[r2SCAN] YbSi3 (I4/mmm, #139): bulk modulus = 76 GPa